trigonal LiTl$_{3}$Cr$_{2}$Cl$_{9}$ [P$\bar{3}$m1, #164] / r²SCAN+U shifted to the HSE06 gap / theoretical excess of the optical onset over the energy gap 0.02 eV / direct-transition absorption onset at α = 10 × 10⁴ cm⁻¹ 0.72 eV / direct absorption coefficient at 589 nm 1.7 per μm / ideal solar conversion efficiency of a 0.5 micron thick PV cell without phonon-assisted absorption 16.2 %
KLaPuCl6 [P-31c] / r²SCAN+rVV10 shifted to the HSE06 gap / theoretical excess of the optical onset over the energy gap 0.00 eV / direct-transition absorption onset at α = 10 × 10⁴ cm⁻¹ 1.65 eV / direct absorption coefficient at 589 nm 10 per μm / ideal solar conversion efficiency of a 0.5 micron thick PV cell without phonon-assisted absorption 29.6 %